SrK₃Rb₃I₈ [R-3m] was studied in r2SCAN+rVV10, where its root-mean-square displacement of rubidium along the c axis at 298 K equals 0.176 Å, its root mean square atomic displacement (Rb, ⊥ c, 298 K) equals 0.205 Å, its root-mean-square displacement of potassium along the c axis at 298 K equals 0.209 Å, its root mean square atomic displacement (K, ⊥ c, 298 K) equals 0.189 Å, its root-mean-square displacement of strontium along the c axis at 298 K equals 0.176 Å and its root mean square atomic displacement (Sr, ⊥ c, 298 K) equals 0.178 Å.
Within r2SCAN+rVV10, yttrium thiophosphate [P-1] is found to have a √⟨u_a²⟩ of S at 298 K of 0.122 Å, a √⟨u_b²⟩ of S at 298 K of 0.129 Å and a root-mean-square displacement of sulfur along the c axis at 298 K of 0.137 Å.
NiNa₂F₅ [C2/c] was studied in r2SCAN+U, where its √⟨u_a²⟩ of Na at 298 K equals 0.128 Å, its √⟨u_b²⟩ of Na at 298 K equals 0.139 Å, its root-mean-square displacement of sodium along the c axis at 298 K equals 0.139 Å, its √⟨u_a²⟩ of Ni at 298 K equals 0.099 Å, its √⟨u_b²⟩ of Ni at 298 K equals 0.094 Å and its root-mean-square displacement of nickel along the c axis at 298 K equals 0.095 Å.
Within r2SCAN+rVV10, lead diformate [P2₁2₁2₁] is found to have a √⟨u_a²⟩ of Pb at 298 K of 0.123 Å, a √⟨u_b²⟩ of Pb at 298 K of 0.130 Å, a root-mean-square displacement of lead along the c axis at 298 K of 0.118 Å, a √⟨u_a²⟩ of H at 298 K of 0.243 Å, a √⟨u_b²⟩ of H at 298 K of 0.195 Å and a root-mean-square displacement of hydrogen along the c axis at 298 K of 0.248 Å.
Within r2SCAN, suolunite (Ca₂Si₂O₅(OH)₂·H₂O) is found to have a √⟨u_a²⟩ of Si at 298 K of 0.074 Å, a √⟨u_b²⟩ of Si at 298 K of 0.074 Å, a root-mean-square displacement of silicon along the c axis at 298 K of 0.074 Å, a √⟨u_a²⟩ of O at 298 K of 0.107 Å, a √⟨u_b²⟩ of O at 298 K of 0.101 Å and a root-mean-square displacement of oxygen along the c axis at 298 K of 0.095 Å.
Within r2SCAN+rVV10, FeOCl-type zirconium nitride bromide is found to have a √⟨u_a²⟩ of Br at 298 K of 0.095 Å, a √⟨u_b²⟩ of Br at 298 K of 0.192 Å and a root-mean-square displacement of bromine along the c axis at 298 K of 0.103 Å.
Within r2SCAN, MAB phase manganese aluminium boride [Cmmm] is found to have a √⟨u_a²⟩ of B at 298 K of 0.058 Å, a √⟨u_b²⟩ of B at 298 K of 0.067 Å and a root-mean-square displacement of boron along the c axis at 298 K of 0.068 Å.
Within r2SCAN, orthorhombic antiperovskite Ca₃PN is found to have a √⟨u_a²⟩ of N at 298 K of 0.082 Å, a √⟨u_b²⟩ of N at 298 K of 0.080 Å and a root-mean-square displacement of nitrogen along the c axis at 298 K of 0.083 Å.
Within r2SCAN, Sn₂MgO₃ [Pnma] is found to have a √⟨u_a²⟩ of Mg at 298 K of 0.111 Å, a √⟨u_b²⟩ of Mg at 298 K of 0.081 Å, a root-mean-square displacement of magnesium along the c axis at 298 K of 0.087 Å, a √⟨u_a²⟩ of Sn at 298 K of 0.087 Å, a √⟨u_b²⟩ of Sn at 298 K of 0.085 Å and a root-mean-square displacement of tin along the c axis at 298 K of 0.088 Å.
Within r2SCAN+rVV10, SnMgCu₂Te₄ [I-4] is found to have a root-mean-square displacement of tellurium along the c axis at 298 K of 0.116 Å and a root mean square atomic displacement (Te, ⊥ c, 298 K) of 0.115 Å.
Within r2SCAN+rVV10, MnRb₂S₂ [Ibam] is found to have a √⟨u_a²⟩ of Rb at 298 K of 0.157 Å, a √⟨u_b²⟩ of Rb at 298 K of 0.155 Å, a root-mean-square displacement of rubidium along the c axis at 298 K of 0.143 Å, a √⟨u_a²⟩ of Mn at 298 K of 0.126 Å, a √⟨u_b²⟩ of Mn at 298 K of 0.130 Å and a root-mean-square displacement of manganese along the c axis at 298 K of 0.115 Å.
AgCd2InS4 [I-42m] was studied in r2SCAN+rVV10, where its root-mean-square displacement of sulfur along the c axis at 298 K equals 0.128 Å and its root mean square atomic displacement (S, ⊥ c, 298 K) equals 0.125 Å.
GaSrAsO [P6₃mc] was studied in r2SCAN, where its root-mean-square displacement of strontium along the c axis at 298 K equals 0.106 Å, its root mean square atomic displacement (Sr, ⊥ c, 298 K) equals 0.089 Å, its root-mean-square displacement of gallium along the c axis at 298 K equals 0.086 Å, its root mean square atomic displacement (Ga, ⊥ c, 298 K) equals 0.091 Å, its root-mean-square displacement of arsenic along the c axis at 298 K equals 0.090 Å and its root mean square atomic displacement (As, ⊥ c, 298 K) equals 0.086 Å.
cobalt(II) tantalate [P4₂/mnm] was studied in r2SCAN+U, where its root-mean-square displacement of cobalt along the c axis at 298 K equals 0.062 Å, its root mean square atomic displacement (Co, ⊥ c, 298 K) equals 0.076 Å, its root-mean-square displacement of tantalum along the c axis at 298 K equals 0.064 Å, its root mean square atomic displacement (Ta, ⊥ c, 298 K) equals 0.079 Å, its root-mean-square displacement of oxygen along the c axis at 298 K equals 0.070 Å and its root mean square atomic displacement (O, ⊥ c, 298 K) equals 0.078 Å.
La2OSeF2 [P63/m] was studied in r2SCAN, where its root-mean-square displacement of fluorine along the c axis at 298 K equals 0.094 Å and its root mean square atomic displacement (F, ⊥ c, 298 K) equals 0.100 Å.
MnNbGe [P-62m] was studied in r2SCAN, where its root-mean-square displacement of niobium along the c axis at 298 K equals 0.063 Å, its root mean square atomic displacement (Nb, ⊥ c, 298 K) equals 0.064 Å, its root-mean-square displacement of manganese along the c axis at 298 K equals 0.081 Å, its root mean square atomic displacement (Mn, ⊥ c, 298 K) equals 0.067 Å, its root-mean-square displacement of germanium along the c axis at 298 K equals 0.064 Å and its root mean square atomic displacement (Ge, ⊥ c, 298 K) equals 0.068 Å.
Within r2SCAN+U, Fe₁₀O₁₁ [P-1] is found to have a √⟨u_a²⟩ of Fe at 298 K of 0.073 Å, a √⟨u_b²⟩ of Fe at 298 K of 0.072 Å, a root-mean-square displacement of iron along the c axis at 298 K of 0.075 Å, a √⟨u_a²⟩ of O at 298 K of 0.077 Å, a √⟨u_b²⟩ of O at 298 K of 0.076 Å and a root-mean-square displacement of oxygen along the c axis at 298 K of 0.078 Å.
B19 WIr [Pmma] was studied in r2SCAN, where its √⟨u_a²⟩ of W at 298 K equals 0.051 Å, its √⟨u_b²⟩ of W at 298 K equals 0.048 Å, its root-mean-square displacement of tungsten along the c axis at 298 K equals 0.046 Å, its √⟨u_a²⟩ of Ir at 298 K equals 0.048 Å, its √⟨u_b²⟩ of Ir at 298 K equals 0.044 Å and its root-mean-square displacement of iridium along the c axis at 298 K equals 0.048 Å.
Within r2SCAN, ordered Mg₀.₅Hg₀.₂₅Cd₀.₂₅S [I-42m] is found to have a root-mean-square displacement of magnesium along the c axis at 298 K of 0.119 Å, a root mean square atomic displacement (Mg, ⊥ c, 298 K) of 0.118 Å, a root-mean-square displacement of mercury along the c axis at 298 K of 0.151 Å, a root mean square atomic displacement (Hg, ⊥ c, 298 K) of 0.149 Å, a root-mean-square displacement of cadmium along the c axis at 298 K of 0.129 Å and a root mean square atomic displacement (Cd, ⊥ c, 298 K) of 0.128 Å.
Within r2SCAN+rVV10, CuLaBaSe₂S [Cmcm] is found to have a √⟨u_a²⟩ of Ba at 298 K of 0.089 Å, a √⟨u_b²⟩ of Ba at 298 K of 0.099 Å, a root-mean-square displacement of barium along the c axis at 298 K of 0.131 Å, a √⟨u_a²⟩ of La at 298 K of 0.079 Å, a √⟨u_b²⟩ of La at 298 K of 0.102 Å and a root-mean-square displacement of lanthanum along the c axis at 298 K of 0.081 Å.
Within r2SCAN, AgZnF4 [P21/c] is found to have a √⟨u_a²⟩ of F at 298 K of 0.127 Å, a √⟨u_b²⟩ of F at 298 K of 0.133 Å and a root-mean-square displacement of fluorine along the c axis at 298 K of 0.134 Å.
NiZn₂SeO₆ [C2/c] was studied in r2SCAN+U, where its √⟨u_a²⟩ of Se at 298 K equals 0.062 Å, its √⟨u_b²⟩ of Se at 298 K equals 0.059 Å, its root-mean-square displacement of selenium along the c axis at 298 K equals 0.054 Å, its √⟨u_a²⟩ of O at 298 K equals 0.085 Å, its √⟨u_b²⟩ of O at 298 K equals 0.078 Å and its root-mean-square displacement of oxygen along the c axis at 298 K equals 0.073 Å.
CuSrSF [P4/nmm] was studied in r2SCAN, where its root-mean-square displacement of strontium along the c axis at 298 K equals 0.090 Å, its root mean square atomic displacement (Sr, ⊥ c, 298 K) equals 0.086 Å, its root-mean-square displacement of copper along the c axis at 298 K equals 0.129 Å, its root mean square atomic displacement (Cu, ⊥ c, 298 K) equals 0.149 Å, its root-mean-square displacement of sulfur along the c axis at 298 K equals 0.098 Å and its root mean square atomic displacement (S, ⊥ c, 298 K) equals 0.092 Å.
Within r2SCAN+rVV10, SnBaS₃ [Pnma] is found to have a √⟨u_a²⟩ of S at 298 K of 0.097 Å, a √⟨u_b²⟩ of S at 298 K of 0.093 Å and a root-mean-square displacement of sulfur along the c axis at 298 K of 0.093 Å.